Computed values

- monoclinic Na$_{2}$BaCeCl$_{8}$ (P2/m): r2SCAN+rVV10 V$_{zz}$ at the Na nucleus 0.46 ×10²¹ V/m², EFG asymmetry (Na) 0.02, Na NQCC (absolute value) 1.16 MHz, Na NQR frequency ν$_{NQR}$ (highest line) 0.579 MHz, V$_{zz}$ at the Ba nucleus -7.27 ×10²¹ V/m², EFG asymmetry (Ba) 0.98
- Bi2MgSe4 (R-3m), Sn on Bi's site, in the growth that favours it most: r2SCAN+rVV10 with HSE06 band edges (remark: further charges may be stable) defect formation energy at mid-gap 0.22 eV
- Ca5Se4S (Immm): r2SCAN+rVV10 and r2SCAN frequency of the most intense IR-active phonon 197 cm^-1, intensity of the strongest IR band 900 km/mol, total infrared absorption intensity 3304 km/mol, max. polar LO freq. 302 cm^-1
- orthorhombic CsLuMgSe$_{3}$ (Cmcm): r2SCAN+rVV10 energy above the convex hull 11 meV/atom, cohesive energy 4.34 eV/atom, calculated density 5.25 g/cm³
- orthorhombic Ca$_{2}$TaN$_{3}$ (Cmce): DFT (r2SCAN) energy above the convex hull 108 meV/atom, cohesive energy 5.79 eV/atom, calculated density 5.37 g/cm³, formation energy per atom including spin-orbit coupling -1.371 eV/atom
- monoclinic Zn$_{3}$Mo$_{2}$O$_{9}$ (P2$_{1}$/m): AK13 calculated largest gap near E$_{F}$ 3.272 eV, calculated ε(lowest unoccupied) − ε(highest occupied) 3.272 eV
- hexagonal MgRh$_{5}$ (P-62m), +1% biaxial strain parallel to (0001): DFT (r2SCAN) lattice strain perpendicular to the (0001) planes -0.699 %
- InGaZnO4 (P2/m), Ga on Zn's site next to interstitial H, an ordered alloy: hybrid DFT (HSE06) complex binding energy for (Ga$_{\mathrm{Zn}}$–H$_{\mathrm{i}}$) (q = +2) formed from Ga$_{\mathrm{Zn}}$ (q = +1) + H$_{\mathrm{i}}$ (q = +1) (isolated defects minus complex) -0.48 eV